iron gallium silicide Fe₁₀Ga₅Si (Immm, #71) by LDA => computed band gap 0.00 eV
potassium gold selenide KAuSe (Cmcm, #63) by HSE06 => computed band gap 2.74 eV